| formula | symmetry | theory | result |
|---|---|---|---|
| HfN3SnTi | I4mm, tetragonal | PBEsol | volume of the conventional unit cell 138.9 Å³; number of formula units Z 2 |
| Cr2Ru | Fd-3m, cubic | OFR2 | conventional cell volume (Z = 8) 284.7 Å³ |
| Cr3Fe3Ga2 | Amm2, orthorhombic | PBEsol | cell volume (Z = 2) 186.5 Å³; volume per atom 11.66 Å³ |
| As2MnMo | Pmn21, orthorhombic | r2SCAN | unit cell volume 128.9 Å³; number of atoms in the cell 8 |
| Cl11Np2Rb | Ibam, orthorhombic | r²SCAN+U | conventional cell volume 2092 Å³; number of atoms in the cell 56 |
| hexagonal GePd2 | - | PET-OMat-S (machine-learned potential) | cell volume V (Z = 3) 138.7 Å³ |
| CdCr4MnS8 | F-43m, cubic | r2SCAN | conventional cell volume 1058 Å³; number of formula units Z 4 |
| CIn2NTi6 | Fm-3m, cubic | r2SCAN | unit cell volume 597.4 Å³; number of atoms in the cell 40 |
| K2TaVS6 | P4/mmm | LDA | cell volume V (Z = 1) 205.4 Å³; volume per atom 20.54 Å³ |
| AuIn4Mn | I422, tetragonal | PBE | cell volume (Z = 2) 265.7 Å³ |
| C6Hf6Sn4Ta3 | P-3m1, trigonal | PBEsol | volume of the conventional unit cell 292.6 Å³; number of formula units Z 1 |
| Br2Cl6Hg2PdRb2 | C2/m, monoclinic | r²SCAN+rVV10 | unit cell volume (26 atoms) 724.4 Å³; volume per atom 27.86 Å³ |
| L12 AgPt3 | Pm-3m, cubic | r2SCAN | cell volume V (4 atoms) 62.69 Å³ |
| Ni2SiY2 | Immm, orthorhombic | PET-OMat-S (machine-learned potential) | conventional cell volume (10 atoms) 179.7 Å³; volume per atom 17.97 Å³ |
| FeNiSe2 | P-3m1, trigonal | PBEsol | volume of the conventional unit cell 57.22 Å³; number of formula units Z 1 |
| La2AuSb4 | P-4m2 | r²SCAN+rVV10 | unit cell volume (Z = 1) 201.8 Å³ |
| antiperovskite CSc3Sn | - | r2SCAN | unit cell volume 92.80 Å³; number of formula units Z 1 |
| Si3Sn | P-4m2, tetragonal | GFN1-xTB (tight binding) | cell volume 96.40 Å³; number of formula units Z 1 |
| CaCd2MgSe4 | P2/m, monoclinic | PET-MAD-S 1.6+D3(BJ) (machine-learned potential) | volume of the unit cell (Z = 1) 181.5 Å³ |
| Al2LuO6Y | P4/mmm, tetragonal | PBE | unit cell volume 101.5 Å³; number of formula units Z 1 |
| Be2Cd5S4Te4Zn | Cm, monoclinic | PBEsol | conventional cell volume 816.0 Å³; number of formula units Z 2 |
| NbAu2 | P6/mmm | r2SCAN | volume of the conventional unit cell 51.78 Å³; number of formula units Z 1 |
| BiCuOS | P4/nmm, tetragonal | r²SCAN+rVV10 | unit cell volume (8 atoms) 126.5 Å³ |
| GaGeP | P3m1, trigonal | PBEsol | cell volume V 126.2 Å³; number of formula units Z 2 |